| compound | space group | functional | remark | result |
|---|---|---|---|---|
| SrCoGe2 | R-3m | PBEsol+DMFT | - | Sommerfeld coefficient γ 10.640 mJ/(mol K²) |
| a-Ta0.6La0.23Al0.17Ox | - | r2SCAN+rVV10 | a learned potential made the glass | vibrational entropy at 300 K 2.44 k_B per atom; zero-point energy 71.0 meV per atom |
| Sc2SnO5 | C2/c | PET-MAD, harmonic, on a structure that the potential relaxed and DFT didn't | - | MLIP ratio of the top to the bottom of the first phonon gap (1 if gapless) 1; E_ZP (ML potential) 68.6 meV per atom; MLIP vibrational entropy S_vib at 298 K 138.4 J/(mol K) |
| B2 ScAg | Pm-3m | r²SCAN | - | vib. entropy (50 K) 13.6 J/(mol K); vib. entropy (100 K) 34.6 J/(mol K); vib. entropy (200 K) 64.2 J/(mol K); vib. entropy (298 K) 83.0 J/(mol K); vib. entropy (600 K) 117.2 J/(mol K); vib. entropy (1000 K) 142.6 J/(mol K) |
| Y2PtCuAl4 | Amm2 | r²SCAN | - | formation energy relative to the convex hull 6 meV per atom; cohesive energy E_c 4.82 eV per atom; total DOS at the Fermi energy 0.23 per eV per atom; band-structure Sommerfeld coefficient γ_band 4.40 mJ/(mol K²); crystallographic density D_x 6.11 g/cm³; formation energy E_f calculated with spin–orbit coupling (SOC) -0.793 eV per atom |
| Ba5In | P4/mmm | r²SCAN | - | formation energy relative to the convex hull 24 meV per atom; cohesive energy E_c 2.31 eV per atom; total DOS at the Fermi energy 0.46 per eV per atom; band-structure Sommerfeld coefficient γ_band 6.54 mJ/(mol K²); crystallographic density D_x 3.82 g/cm³ |
| LaSc2Ni | P4/mmm | PBEsol+DMFT | - | Sommerfeld coefficient γ 11.852 mJ/(mol K²) |
| MgNiO3 | R-3 | r2SCAN, quasi-harmonic to first order, at constant pressure, with the electrons' part, if any | - | r2SCAN isobaric heat capacity at 300 K 87.5 J/(mol K) |